Simulation summary

Q: What does HSE give for orthorhombic Ta5Pt [Cmmm] (on the lattice of V5Pt)?
A: The lowest q = 0 optical phonon frequency ν_opt (minus sign if imaginary) is 125.9 1/cm.

Q: What does r²SCAN+U give for monoclinic YMnTeO6 [C2/c]?
A: The conduction-band density-of-states effective mass is 15 m₀, the conduction-band effective DOS at 300 K is 1.5e+21 cm⁻³, the energy distance to the next-lowest conduction band with the same spin orientation is 0.00 eV, the hole mass is 16 m₀, the hole DOS mass mdh is 16 m₀ and the effective density of states in the valence band at 300 K is 1.6e+21 cm⁻³.

Q: What does HSE06+SOC give for a GaSb/InAlAs (In fraction 0.0625) heterostructure, (110) orientation, at the in-plane lattice constant of InAs0.025P0.975?
A: The conduction band step from GaSb to In0.0625Al0.9375As is 0.0808 eV, the valence band step from In0.0625Al0.9375As to GaSb is 1.31 eV, the computed band gap of GaSb is 0.397 eV and the computed band gap of In0.0625Al0.9375As is 1.79 eV.

Task: estimate the r²SCAN+rVV10 result for hexagonal CsTlY2S4 [P-6m2] (at 600 K).
Answer: frequency ω at which the normalized cumulative κL reaches 50% 79 1/cm and frequency ω at which the normalized cumulative κL reaches 90% 153 1/cm

Task: estimate the DFT-LDA result for Y substituting for Sc in MgScNO [P4/mmm] (1 in 8) (remark: doubtful: it includes the strain energy of another functional's geometry).
Answer: ΔE_sub 1.13 eV

Q: What does r²SCAN+rVV10 give for monoclinic C8H20I4N2Pb [P21/c]?
A: The E above hull is 44 meV atom⁻¹, the cohesive energy of the solid is 3.93 eV atom⁻¹, the ρ is 3.12 g/cm^3 and the ΔHf (incl. SOC) is -0.291 eV atom⁻¹.

Q: What does r²SCAN give for tetragonal TaAu4 [I4/mmm]?
A: The volume per atom is 17.5 Å^3/atom.

Q: What does r²SCAN give for MgInRhO4 [P4122]?
A: The rms displacement of Mg along c at 298 K is 0.074 Å, the rms vibrational amplitude of magnesium in a direction perpendicular to c at 298 K is 0.073 Å, the rms displacement of In along c at 298 K is 0.069 Å, the rms vibrational amplitude of indium in a direction perpendicular to c at 298 K is 0.068 Å, the rms displacement of Rh along c at 298 K is 0.056 Å and the rms vibrational amplitude of rhodium in a direction perpendicular to c at 298 K is 0.056 Å.

Task: estimate the MACE-MPA-0 (machine-learned potential) result for triclinic LiLa2TaS4O2 [P1].
Answer: volume per atom 20.5 Å^3/atom

Task: estimate the HSE result for monoclinic CdAl4O7 [C2/c].
Answer: computed smallest direct gap 4.92 eV and computed SOC-corrected band gap 4.92 eV

Q: What does r²SCAN+U give for rhombohedral KLi6WO6 [R-3m]?
A: The W-projected spin moment magnitude from a calculation with spin-orbit coupling is 0.44 Bohr magnetons and the total spin mag. moment incl. SO coupling is 0.93 μB per formula unit.

Q: What does r²SCAN give for tetragonal Y3Ni2Au [P4/mmm]?
A: The lowest q = 0 optical phonon frequency ν_opt (minus sign if imaginary) is 49.65 1/cm.

Q: What does r²SCAN+rVV10 give for monoclinic K3Cr2P3S12 [P21/c]?
A: The E above hull is 0.0 meV atom⁻¹, the cohesive energy of the solid is 3.78 eV atom⁻¹ and the ρ is 2.26 g/cm^3.

Task: estimate the DFT-LDA result for monoclinic C6H4BCl3N2Se [C2/m] (at 3 GPa) (remark: doubtful).
Answer: effective mass of electrons 2.60 m₀

Q: What does r²SCAN give for triclinic Ti4N5(2-21) [P-1]?
A: The surface energy σ is 1.25 J/m^2.

Task: estimate the r²SCAN shifted to the HSE06 gap result for double perovskite Sr2LuRuO6.
Answer: refractive index extrapolated to infinite wavelength 2.26, high-frequency dielectric constant 5.09, index of refraction at 589 nm 2.41, long-wavelength refractive-index anisotropy 0.022, 589 nm birefringence 0.044 and absorption threshold for vertical transitions at α = 1 μm⁻¹ 2.88 eV

Task: estimate the r²SCAN result for SrMgPdSi2 [I-4m2].
Answer: density of states within about 0.4 eV of the Fermi energy 0.326 states/eV per atom

Task: estimate the r²SCAN+U result for tetragonal Sr2Mn2CmO7 [I4/mmm].
Answer: Mn-projected spin moment magnitude from a calculation with spin-orbit coupling 3.05 Bohr magnetons, Cm spin moment magnitude (with SOC) 6.47 Bohr magnetons and total spin mag. moment incl. SO coupling 0.16 μB per formula unit

Q: What does r²SCAN give for rhombohedral lithium hexafluoroarsenate(V) [R-3] (at 300 K)?
A: The frequency ω at which the normalized cumulative κL reaches 50% is 62 1/cm and the frequency ω at which the normalized cumulative κL reaches 90% is 118 1/cm.

Q: What does r²SCAN+rVV10 give for monoclinic CuZnBr3 [C2/m]?
A: The volume per atom is 26.4 Å^3/atom.

Q: What does r²SCAN+rVV10 give for monoclinic AgInTeSe [Cc]?
A: The Vzz at the Te nucleus is -26.9 ×10²¹ V/m², the electric field gradient asymmetry η at the tellurium nucleus is 0.61, the Vzz at the Se nucleus is -15.0 ×10²¹ V/m² and the electric field gradient asymmetry η at the selenium nucleus is 0.83.

Q: What does r²SCAN give for tetragonal YMn2Si2C [P4/mmm]?
A: The elastic stiffness C11 is 278 GPa, the elastic stiffness C12 is 49.1 GPa, the elastic stiffness C13 is 51.1 GPa, the elastic stiffness C33 is 260 GPa, the elastic stiffness C44 is 82.5 GPa and the elastic stiffness C66 is 93.9 GPa.

Task: estimate the r²SCAN result for orthorhombic Mg5CuAg2 [Pbam].
Answer: Cu 3d PDOS per atom integrated over occupied states 9.9, occupied Cu 3d band center relative to the Fermi level -3.13 eV, Ag 4d PDOS per atom integrated over occupied states 9.9 and occupied Ag 4d band center relative to the Fermi level -5.47 eV

Task: estimate the r²SCAN result for orthorhombic La2Hg3Sn3 [Pmmm].
Answer: enthalpy of formation -0.54 eV atom⁻¹